When BaZrP2 (R-3m, No. 166) is calculated with r²SCAN, the bulk modulus K is 75 GPa.
When Sr3Mn2Cu2Sb4 (P-3m1, No. 164) is calculated with r2SCAN+rVV10, the bulk modulus K is 52 GPa.
When Ta2CN (P4/mmm) is calculated with r²SCAN, the bulk modulus K is 347 GPa.
We ran r²SCAN on NaScSnO4 (Pmc2_1, No. 26) and found that its bulk modulus K is 128 GPa.
When La2BiInO7 (Imma, No. 74) is calculated with r²SCAN, the bulk modulus K is 151 GPa.
We ran r²SCAN on Y4In2O (I4/mmm) and found that its bulk modulus K is 71 GPa.
We ran r²SCAN on La4GeSi3 (Cm) and found that its bulk modulus K is 65 GPa.
When YTi3Al8 (R3m) is calculated with PBEsol, the bulk modulus K is 106 GPa.
We ran r²SCAN on LaNi2B (P6222) and found that its bulk modulus K is 127 GPa.
We ran r²SCAN on SrIn2P2 (P6_3/mmc, No. 194) and found that its bulk modulus K is 57 GPa.
When Mn2Si (P6_3/mmc, No. 194) is calculated with r²SCAN, the bulk modulus K is 153 GPa.
When OsAl2B2 (P4/mbm, No. 127) (with the lattice vectors of FeAl2B2) is calculated with SevenNet-0 (machine-learned potential), the bulk modulus K is 307 GPa.
We ran r²SCAN on Zn8TeSe2S5 (P1, No. 1) and found that its bulk modulus K is 70 GPa.
We ran r²SCAN on Sr2Mg3Ga2 (C2/m, No. 12) and found that its bulk modulus K is 34 GPa.
When LiScNbCoCu2Al3 (Pm) is calculated with r²SCAN, the bulk modulus K is 105 GPa.
We ran r²SCAN on Fe3RhAs8 (P2/m) and found that its bulk modulus K is 130 GPa.
When Y2Ni3IrP4 (P-4m2, No. 115) is calculated with r²SCAN, the bulk modulus K is 165 GPa.
We ran r2SCAN+D4 on La4SbO4I (P-1, No. 2) and found that its bulk modulus K is 68 GPa.
We ran r2SCAN+U on Sc3MoO6 (R-3, No. 148) and found that its bulk modulus K is 185 GPa.
When KTiO2 (R-3m, No. 166) is calculated with r²SCAN, the bulk modulus K is 113 GPa.
We ran r²SCAN on V5Si3 (I4/mcm) and found that its bulk modulus K is 208 GPa.
We ran r²SCAN on SrNiC2 (Amm2, No. 38) and found that its bulk modulus K is 108 GPa.
When CaCrMnP2 (I-4m2, No. 119) is calculated with r²SCAN, the bulk modulus K is 58 GPa.
We ran SevenNet-l3i5 (machine-learned potential) on Ti2TaMoCu2 (P4mm) (1 + 1 superlattice) and found that its bulk modulus K is 166 GPa.